Calculations on the (11-22) face of hexagonal CsTlO2 (P63/mmc, No. 194) with band alignment in G0W0 (on r2SCAN's bands) (remark: about 1.2 eV more on a face of like energy) yield a G0W0 conduction band offset relative to GaAs for the most stable surface of 1.76 eV.